* Ca2Pd2Pt2P3 [#119]: r²SCAN N(EF) with SOC 0.35 per eV per atom
* LiGaGeO4 [R-3], at 600 K: r²SCAN 50% thermal conductivity accumulation frequency 49 1/cm, 90% thermal conductivity accumulation frequency 134 1/cm
* BeGeAs2 [#122]: r2SCAN shifted to the HSE06 gap theoretical absorption onset relative to the band gap 0.96 eV, E_onset (direct absorption, α = 10/μm) 2.54 eV, direct absorption coefficient at 589 nm 0.015 per μm, ideal solar cell efficiency η (thickness L = 0.5 μm, direct absorption) 8.6 %
* NpBr3·6H2O [#13]: r2SCAN+rVV10 cell volume per atom 12 Å³/atom
* ZrPtSn [#186]: HSE06 theoretical electronic band gap 0.0 eV
* LiCaCrF6 [#163]: r2SCAN+U and HSE06 maximum polar-mode LO frequency ωLO 651 1/cm
* ordered ZnGa2.5Al0.5 [#71]: r²SCAN bulk modulus B 67 GPa
* Hf8Ir2AgAu [#139]: GGA-PBEsol bulk modulus B 152 GPa
* La2O2(SeO3) [#7]: r2SCAN shifted to the HSE06 gap static refractive index n(0) 1.91, ε∞ 3.63, refractive index at 589 nm 1.94, optical anisotropy Δn in the long-wavelength limit 0.042, optical anisotropy Δn (589 nm) 0.046, Abbe number (νd) 38
* TiOF2 [#20]: r²SCAN formation energy -3.5 eV atom⁻¹
* ordered SnS0.25Se0.25Te0.5 [#166]: PET-MAD-S 1.6 (machine-learned potential) cell volume per atom 29 Å³/atom
* CsHgBeF6 [#5]: r²SCAN cell volume per atom 18 Å³/atom
* Nb3MoCo2 [#42]: r²SCAN ħω_p 3.25 eV, rms band velocity at the Fermi level 2.79 ×10⁵ m/s, ρ0λ product 13.9 ×10⁻¹⁶ Ω m², minimum plasma energy ħω_p 3.08 eV, highest plasma frequency ωp in any direction 3.46 eV, product of resistivity and electron mean free path along the most favourable axis 12.6 ×10⁻¹⁶ Ω m²
* ZrRhAl5 [#123], -2.4% biaxial strain in the (100) plane, other dimensions held: GGA-PBEsol theoretical electronic band gap 0.0 eV
* NaSm2CuS4 [#63]: r2SCAN shifted to the HSE06 gap static refractive index n(0) 2.42, ε∞ 5.86, refractive index at 589 nm 2.63, optical anisotropy Δn in the long-wavelength limit 0.126, optical anisotropy Δn (589 nm) 0.140, E_onset (direct absorption, α = 1/μm) 2.21 eV
* Bi2Ru2O7 (111)/W2C (101) interface: r2SCAN+rVV10 W_sep 3.49 J/m2, minimum interfacial distance 1.90 angstrom, ΔΦ (Bi2Ru2O7 relative to W2C) 0.292 eV